Formula, Space group, Functional, States at the Fermi level [per eV per atom]
intermetallic Pt3AuZn2, #123, DFT (r2SCAN), 0.30
Ca2Pd3PtSb4 (calcium palladium platinum antimonide), #115, DFT (r2SCAN), 0.40
intermetallic CaAu2ZnAl, #119, DFT (r2SCAN), 0.46
intermetallic Zr2Fe2Ga, #127, DFT (r2SCAN), 0.83